Calculated properties

We ran r2SCAN + SOC on electrons in Cu2MgSiTe4 (I-42m) (remark: The undoped crystal's own electrons and holes change the coefficient by 10 μV/K or more up to 10¹⁸ per cm³ at 900 K, and the second set's often at heavier doping and lower temperature too. Those values hang on the gap, and on giving electrons and holes the same relaxation time. r2SCAN usually makes a gap too narrow. HSE06 gives these bands a gap of 1.37 eV) and found that its maximum S²σ/τ at 300 K for abs(S) ≥ 100 μV/K is 5.4 ×10¹⁰ W/(m K² s) and its maximum S²σ/τ at 600 K for abs(S) ≥ 100 μV/K is 22 ×10¹⁰ W/(m K² s). When hole carriers in calcium selenate (Cmce, No. 64) is calculated with HSE06 + SOC, the peak τ-scaled power factor σS²/τ at 300 K is 12 ×10¹⁰ W/(m K² s), the peak τ-scaled power factor σS²/τ at 600 K is 19 ×10¹⁰ W/(m K² s) and the peak τ-scaled power factor σS²/τ at 900 K is 20 ×10¹⁰ W/(m K² s). We ran HSE06 + SOC on electrons as charge carriers in wurtz-stannite Cu₂CdSiSe₄ and found that its peak τ-scaled power factor σS²/τ at 300 K is 1.5 ×10¹⁰ W/(m K² s), its peak τ-scaled power factor σS²/τ at 600 K is 4.1 ×10¹⁰ W/(m K² s) and its peak τ-scaled power factor σS²/τ at 900 K is 7.4 ×10¹⁰ W/(m K² s). We ran r2SCAN + SOC on holes in Ca5(BO3)3F (Cm) and found that its peak τ-scaled power factor σS²/τ at 300 K is 11 ×10¹⁰ W/(m K² s), its peak τ-scaled power factor σS²/τ at 600 K is 13 ×10¹⁰ W/(m K² s) and its peak τ-scaled power factor σS²/τ at 900 K is 12 ×10¹⁰ W/(m K² s). When hole carriers in barium peroxide (Cmce, No. 64) is calculated with r2SCAN + SOC (remark: The holes are so heavy that they may hop rather than move in bands, which the calculation assumes), the peak τ-scaled power factor σS²/τ at 300 K is 6.3 ×10¹⁰ W/(m K² s), the peak τ-scaled power factor σS²/τ at 600 K is 7.0 ×10¹⁰ W/(m K² s) and the peak τ-scaled power factor σS²/τ at 900 K is 7.9 ×10¹⁰ W/(m K² s). We ran HSE06 + SOC on electrons as charge carriers in Be₂Ge₂As₃P (C2, No. 5) and found that its maximum S²σ/τ at 300 K for abs(S) ≥ 100 μV/K is 5.2 ×10¹⁰ W/(m K² s) and its maximum S²σ/τ at 600 K for abs(S) ≥ 100 μV/K is 23 ×10¹⁰ W/(m K² s). We ran HSE06 + SOC on hole carriers in PbBAsO₅ (P3₁, No. 144) and found that its peak τ-scaled power factor σS²/τ at 300 K is 11 ×10¹⁰ W/(m K² s), its peak τ-scaled power factor σS²/τ at 600 K is 17 ×10¹⁰ W/(m K² s) and its peak τ-scaled power factor σS²/τ at 900 K is 21 ×10¹⁰ W/(m K² s). We ran r2SCAN + SOC on hole carriers in Zn₂Si₂As₃P (C2, No. 5) and found that its peak τ-scaled power factor σS²/τ at 300 K is 11 ×10¹⁰ W/(m K² s), its peak τ-scaled power factor σS²/τ at 600 K is 39 ×10¹⁰ W/(m K² s) and its peak τ-scaled power factor σS²/τ at 900 K is 72 ×10¹⁰ W/(m K² s). When hole carriers in La₃AlO₆ (Cmc2₁, No. 36) is calculated with HSE06 + SOC, the peak τ-scaled power factor σS²/τ at 300 K is 8.6 ×10¹⁰ W/(m K² s), the peak τ-scaled power factor σS²/τ at 600 K is 12 ×10¹⁰ W/(m K² s) and the peak τ-scaled power factor σS²/τ at 900 K is 14 ×10¹⁰ W/(m K² s). We ran r2SCAN + SOC on electrons as charge carriers in Ag₂CdGeTe₂Se₂ (C2, No. 5) (remark: The undoped crystal's own electrons and holes change the coefficient by 10 μV/K or more up to 10¹⁸ per cm³ at 600 K and up to 10¹⁹ at 900 K, and the second set's often at heavier doping and lower temperature too. Those values hang on the gap, and on giving electrons and holes the same relaxation time. r2SCAN usually makes a gap too narrow. HSE06 gives these bands a gap of 0.67 eV) and found that its peak τ-scaled power factor σS²/τ at 300 K is 3.5 ×10¹⁰ W/(m K² s), its peak τ-scaled power factor σS²/τ at 600 K is 11 ×10¹⁰ W/(m K² s) and its peak τ-scaled power factor σS²/τ at 900 K is 21 ×10¹⁰ W/(m K² s). When hole carriers in InSnSe₃ (P1̄, No. 2) is calculated with HSE06 + SOC, the peak τ-scaled power factor σS²/τ at 300 K is 0.16 ×10¹⁰ W/(m K² s), the peak τ-scaled power factor σS²/τ at 600 K is 0.50 ×10¹⁰ W/(m K² s) and the peak τ-scaled power factor σS²/τ at 900 K is 0.74 ×10¹⁰ W/(m K² s). We ran HSE06 + SOC on electrons as charge carriers in Ca₃Ta₄O₁₂F₂ (R3̄m, No. 166) and found that its peak τ-scaled power factor σS²/τ at 300 K is 11 ×10¹⁰ W/(m K² s), its peak τ-scaled power factor σS²/τ at 600 K is 22 ×10¹⁰ W/(m K² s) and its peak τ-scaled power factor σS²/τ at 900 K is 27 ×10¹⁰ W/(m K² s). When hole carriers in LaInGeS₄ (P2₁, No. 4) is calculated with r2SCAN + SOC, the peak τ-scaled power factor σS²/τ at 300 K is 8.6 ×10¹⁰ W/(m K² s), the peak τ-scaled power factor σS²/τ at 600 K is 19 ×10¹⁰ W/(m K² s) and the peak τ-scaled power factor σS²/τ at 900 K is 27 ×10¹⁰ W/(m K² s). When hole carriers in stannous sulfate (Pnma, No. 62) is calculated with HSE06 + SOC, the peak τ-scaled power factor σS²/τ at 600 K is 26 ×10¹⁰ W/(m K² s) and the peak τ-scaled power factor σS²/τ at 900 K is 35 ×10¹⁰ W/(m K² s). We ran HSE06 + SOC on electrons as charge carriers in alpha-PbO2-type titanium dioxide and found that its peak τ-scaled power factor σS²/τ at 300 K is 33 ×10¹⁰ W/(m K² s), its peak τ-scaled power factor σS²/τ at 600 K is 51 ×10¹⁰ W/(m K² s) and its peak τ-scaled power factor σS²/τ at 900 K is 56 ×10¹⁰ W/(m K² s). When electrons as charge carriers in Bi₆TeO₁₂ (R3̄, No. 148) is calculated with HSE06 + SOC, the peak τ-scaled power factor σS²/τ at 300 K is 16 ×10¹⁰ W/(m K² s), the peak τ-scaled power factor σS²/τ at 600 K is 26 ×10¹⁰ W/(m K² s) and the peak τ-scaled power factor σS²/τ at 900 K is 31 ×10¹⁰ W/(m K² s). When electrons in LaInTeO6 (P312) is calculated with HSE06 + SOC, the peak τ-scaled power factor σS²/τ at 300 K is 2.8 ×10¹⁰ W/(m K² s), the peak τ-scaled power factor σS²/τ at 600 K is 7.6 ×10¹⁰ W/(m K² s) and the peak τ-scaled power factor σS²/τ at 900 K is 13 ×10¹⁰ W/(m K² s). When holes in Pd2OF2 (I41/amd) is calculated with r2SCAN + SOC (remark: The undoped crystal's own electrons and holes change the coefficient by 10 μV/K or more up to 10¹⁹ per cm³ at 900 K, and the second set's often at heavier doping and lower temperature too. Those values, of which some even have their sign reversed, hang on the gap, and on giving electrons and holes the same relaxation time. r2SCAN usually makes a gap too narrow. HSE06 gives these bands a gap of 2.87 eV; The holes are so heavy that they may hop rather than move in bands, which the calculation assumes), the peak τ-scaled power factor σS²/τ at 300 K is 20 ×10¹⁰ W/(m K² s), the peak τ-scaled power factor σS²/τ at 600 K is 25 ×10¹⁰ W/(m K² s) and the peak τ-scaled power factor σS²/τ at 900 K is 23 ×10¹⁰ W/(m K² s). We ran r2SCAN + SOC on electrons as charge carriers in α-tin monosulfide (Pnma, No. 62) (remark: The undoped crystal's own electrons and holes change the coefficient by 10 μV/K or more up to 10¹⁸ per cm³ at 600 K and up to 10¹⁹ at 900 K, and the second set's often at heavier doping and lower temperature too. Those values hang on the gap, and on giving electrons and holes the same relaxation time. r2SCAN usually makes a gap too narrow. HSE06 gives these bands a gap of 0.66 eV) and found that its maximum S²σ/τ at 600 K for abs(S) ≥ 100 μV/K is 9.9 ×10¹⁰ W/(m K² s) and its maximum S²σ/τ at 900 K for abs(S) ≥ 100 μV/K is 21 ×10¹⁰ W/(m K² s). When hole carriers in iridium diphosphide (P2₁/c, No. 14) is calculated with r2SCAN + SOC (remark: The undoped crystal's own electrons and holes change the coefficient by 10 μV/K or more up to 10¹⁹ per cm³ at 900 K, and the second set's often at heavier doping and lower temperature too. Those values hang on the gap, and on giving electrons and holes the same relaxation time. r2SCAN usually makes a gap too narrow. HSE06 gives these bands a gap of 1.17 eV), the peak τ-scaled power factor σS²/τ at 300 K is 19 ×10¹⁰ W/(m K² s), the peak τ-scaled power factor σS²/τ at 600 K is 51 ×10¹⁰ W/(m K² s) and the peak τ-scaled power factor σS²/τ at 900 K is 79 ×10¹⁰ W/(m K² s). When electrons as charge carriers in Ba₃PtAl₁₀O₂₀ (C2/m, No. 12) is calculated with r2SCAN + SOC (remark: The electrons are so heavy that they may hop rather than move in bands, which the calculation assumes), the peak τ-scaled power factor σS²/τ at 300 K is 0.56 ×10¹⁰ W/(m K² s), the peak τ-scaled power factor σS²/τ at 600 K is 0.40 ×10¹⁰ W/(m K² s) and the peak τ-scaled power factor σS²/τ at 900 K is 0.53 ×10¹⁰ W/(m K² s). We ran r2SCAN + SOC on electrons as charge carriers in YMgIn (P6̄2m, No. 189) (remark: The undoped crystal's own electrons and holes change the coefficient by 10 μV/K or more up to 10²¹ per cm³ at 300 K, up to 10²¹ at 600 K and up to 10²¹ at 900 K, and the second set's often at heavier doping and lower temperature too. Those values hang on the overlap, and on giving electrons and holes the same relaxation time. r2SCAN can close a real gap. HSE06 gives these bands no gap) and found that its peak τ-scaled power factor σS²/τ at 300 K is 2.4 ×10¹⁰ W/(m K² s), its peak τ-scaled power factor σS²/τ at 600 K is 9.2 ×10¹⁰ W/(m K² s) and its peak τ-scaled power factor σS²/τ at 900 K is 14 ×10¹⁰ W/(m K² s). When hole carriers in potassium hexahydro-closo-hexaborate (Fm3̄m, No. 225) is calculated with HSE06 + SOC (remark: The holes are so heavy that they may hop rather than move in bands, which the calculation assumes), the peak τ-scaled power factor σS²/τ at 300 K is 24 ×10¹⁰ W/(m K² s), the peak τ-scaled power factor σS²/τ at 600 K is 26 ×10¹⁰ W/(m K² s) and the peak τ-scaled power factor σS²/τ at 900 K is 24 ×10¹⁰ W/(m K² s). When electrons as charge carriers in InSe₂ (C2/m, No. 12) is calculated with HSE06 + SOC, the peak τ-scaled power factor σS²/τ at 300 K is 10 ×10¹⁰ W/(m K² s), the peak τ-scaled power factor σS²/τ at 600 K is 28 ×10¹⁰ W/(m K² s) and the peak τ-scaled power factor σS²/τ at 900 K is 46 ×10¹⁰ W/(m K² s). We ran r2SCAN + SOC on electrons in SrCu2SiSe4 (I222) (remark: The undoped crystal's own electrons and holes change the coefficient by 10 μV/K or more up to 10¹⁸ per cm³ at 900 K, and the second set's often at heavier doping and lower temperature too. Those values hang on the gap, and on giving electrons and holes the same relaxation time. r2SCAN usually makes a gap too narrow. HSE06 gives these bands a gap of 1.31 eV) and found that its maximum S²σ/τ at 300 K for abs(S) ≥ 100 μV/K is 2.6 ×10¹⁰ W/(m K² s) and its maximum S²σ/τ at 600 K for abs(S) ≥ 100 μV/K is 7.0 ×10¹⁰ W/(m K² s). We ran HSE06 + SOC on hole carriers in ZnBeS₂ (P4̄m2, No. 115) and found that its peak τ-scaled power factor σS²/τ at 300 K is 9.7 ×10¹⁰ W/(m K² s), its peak τ-scaled power factor σS²/τ at 600 K is 34 ×10¹⁰ W/(m K² s) and its peak τ-scaled power factor σS²/τ at 900 K is 69 ×10¹⁰ W/(m K² s). When electrons as charge carriers in kermesite (antimony oxysulfide) (P1̄, No. 2) is calculated with HSE06 + SOC, the peak τ-scaled power factor σS²/τ at 300 K is 11 ×10¹⁰ W/(m K² s), the peak τ-scaled power factor σS²/τ at 600 K is 23 ×10¹⁰ W/(m K² s) and the peak τ-scaled power factor σS²/τ at 900 K is 32 ×10¹⁰ W/(m K² s). We ran r2SCAN + SOC on electrons as charge carriers in RbNaTiO₃ (C2/c, No. 15) and found that its peak τ-scaled power factor σS²/τ at 300 K is 7.7 ×10¹⁰ W/(m K² s), its peak τ-scaled power factor σS²/τ at 600 K is 15 ×10¹⁰ W/(m K² s) and its peak τ-scaled power factor σS²/τ at 900 K is 18 ×10¹⁰ W/(m K² s). We ran r2SCAN + SOC on hole carriers in BaMg₂Se₃ (Immm, No. 71) and found that its maximum S²σ/τ at 300 K for abs(S) ≥ 100 μV/K is 3.2 ×10¹⁰ W/(m K² s). When hole carriers in K₂SrCdSb₂ (Pmc2₁, No. 26) is calculated with HSE06 + SOC, the peak τ-scaled power factor σS²/τ at 300 K is 3.7 ×10¹⁰ W/(m K² s), the peak τ-scaled power factor σS²/τ at 600 K is 10 ×10¹⁰ W/(m K² s) and the peak τ-scaled power factor σS²/τ at 900 K is 16 ×10¹⁰ W/(m K² s). When holes in ZnGa2TeSe3 (P1) is calculated with HSE06 + SOC, the maximum S²σ/τ at 300 K for abs(S) ≥ 100 μV/K is 5.0 ×10¹⁰ W/(m K² s) and the maximum S²σ/τ at 600 K for abs(S) ≥ 100 μV/K is 23 ×10¹⁰ W/(m K² s). When electrons as charge carriers in bismuth niobate (I4₁/a, No. 88) is calculated with r2SCAN + SOC, the peak τ-scaled power factor σS²/τ at 300 K is 27 ×10¹⁰ W/(m K² s), the peak τ-scaled power factor σS²/τ at 600 K is 37 ×10¹⁰ W/(m K² s) and the peak τ-scaled power factor σS²/τ at 900 K is 42 ×10¹⁰ W/(m K² s).